| Crystal | Symmetry | Method | Result |
|---|---|---|---|
| Sr2InSi | Amm2, orthorhombic | HSE | cell volume V (Z = 2) 257.1 Å³ |
| LaRhPdGa2 | P4/nmm | GGA-PBEsol | cell volume V (Z = 2) 187.1 Å³; volume per atom 18.71 Å³ |
| Ta3Mn | P4/mmm, tetragonal | GGA-PBEsol | cell volume V 63.22 Å³; number of atoms in the cell 4 |
| Ca2AsH | P4/mmm, tetragonal | MACE-MPA-0 (machine-learned potential) | cell volume V 87.62 Å³; number of formula units Z 1 |
| CaBe2N2 | I4/mcm, tetragonal | r²SCAN | cell volume V 424.4 Å³; number of formula units Z 8 |
| Zr4Ga2S | Pbam, orthorhombic | r²SCAN | cell volume V (Z = 2) 290.8 Å³ |
| perovskite potassium trifluorozincate | Pm-3m, cubic | revPBE | cell volume V 73.60 Å³; number of atoms in the cell 5 |
| In5GaP6 | C2, monoclinic | r²SCAN+D3(BJ) | cell volume V (24 atoms) 586.2 Å³; volume per atom 24.43 Å³ |
| NaZnRhF6 | P-31c | r²SCAN | cell volume V (18 atoms) 232.4 Å³ |
| Al2AsSb | P-4m2 | RPBE | cell volume V 109.8 Å³; number of atoms in the cell 4 |
| InGaAsSb | P4/mmm | DFT-LDA | cell volume V 89.73 Å³; number of formula units Z 1; volume per atom 22.43 Å³ |
| Li3Mg2PuO6 | C2/m, monoclinic | r²SCAN+U | cell volume V 244.3 Å³; number of atoms in the cell 24 |
| MgPd5Sn | P4/mmm, tetragonal | r²SCAN | cell volume V 118.2 Å³; number of formula units Z 1; volume per atom 16.89 Å³ |
| cubic perovskite barium iridate | - | SCAN | cell volume V (Z = 1) 64.90 Å³ |
| BaSBr | C2/m, monoclinic | HSE | cell volume V 423.1 Å³; number of atoms in the cell 12 |
| Mg2CdZn3Se6 | P31m, trigonal | PET-OMat-S (machine-learned potential) | cell volume V 308.9 Å³; number of atoms in the cell 12 |